DFT results

Compound & Symmetry & Theory & Result \\
\hline
Ca8Pd7ThF48 & R-3, No. 148 & r²SCAN & cell volume (hexagonal axes, 192 atoms) 2824 Å³ \\
Sr3LaCuMn2O9 & Cm & r2SCAN+U & volume of the unit cell 411.8 Å³; number of atoms in the cell 32 \\
Au$_4$In$_7$Sn & P-43m & r2SCAN+SOC & conventional cell volume 282.2 Å³; number of formula units Z 1; volume per atom 23.52 Å³ \\
InGa$_4$P$_5$ & Imm2 & SevenNet-l3i5 (machine-learned potential) & unit cell volume 437.6 Å³; number of formula units Z 2 \\
marcasite FeTe$_2$ & - & PET-MAD-S 1.6 (machine-learned potential) & unit-cell volume 127.1 Å³; number of atoms in the cell 6 \\
CdHg2MgTe4 & I-4 & SG4 & unit cell volume (16 atoms) 546.1 Å³ \\
BiCoGeO$_5$ & C2/c & r2SCAN+U+rVV10 & unit-cell volume (32 atoms) 385.3 Å³ \\
Sr$_2$SbH & P4/mmm & r2SCAN+rVV10 & volume of the unit cell (Z = 1) 119.3 Å³; volume per atom 29.82 Å³ \\
CeCuSb & P6$_3$/mmc & r²SCAN & volume of the conventional unit cell 289.2 Å³; number of atoms in the cell 12 \\
Y$_2$BrF$_5$ & P-3 & r²SCAN & unit cell volume 709.4 Å³; number of formula units Z 6; volume per atom 14.78 Å³ \\
Ca$_2$CoRu$_3$Si$_4$ & P-4m2 & r²SCAN & cell volume 164.1 Å³; number of atoms in the cell 10 \\
Ge$_5$Si$_4$C & Imm2 & r²SCAN & cell volume V 383.7 Å³; number of atoms in the cell 20 \\
In$_6$SiS & P-6m2 & GGA-PBEsol & volume of the conventional unit cell 237.0 Å³; number of atoms in the cell 8 \\
CdC$_2$O$_5$ & C2 & r²SCAN & unit-cell volume (Z = 2) 183.5 Å³ \\
Au$_3$TaSe$_4$ & P-43m & SCAN & unit cell volume (Z = 1) 213.5 Å³; volume per atom 26.68 Å³ \\
BC8 Si & - & GGA-PBEsol & volume of the unit cell 288.9 Å³; number of atoms in the cell 16 \\
MgCd$_2$S$_3$ & Immm & PET-OMat-S (machine-learned potential) & conventional cell volume 239.2 Å³; number of formula units Z 2; volume per atom 19.93 Å³ \\
2H-SnS$_2$ & - & PET-OMat-S+D3(BJ) (machine-learned potential) & volume of the conventional unit cell 67.83 Å³; number of formula units Z 1 \\
Zr$_3$Au$_2$In & P4/mmm & BEEF-vdW & unit cell volume 125.2 Å³; number of atoms in the cell 6 \\
K$_4$Ta$_2$S$_{11}$ & P-1 & r2SCAN+rVV10 & conventional cell volume 886.0 Å³; number of formula units Z 2; volume per atom 26.06 Å³ \\
NbIrAl & P-62m & r²SCAN & cell volume V (9 atoms) 145.3 Å³ \\
VSn2NbSe8 & P2/m & PBE+D3(BJ) & unit cell volume (Z = 1) 276.2 Å³ \\
Ga5BN4As2 & P3m1 & r²SCAN & unit cell volume (Z = 1) 161.9 Å³ \\
Au$_2$MnAl & Cmmm & r²SCAN & cell volume (24 atoms) 389.0 Å³; volume per atom 16.21 Å³ \\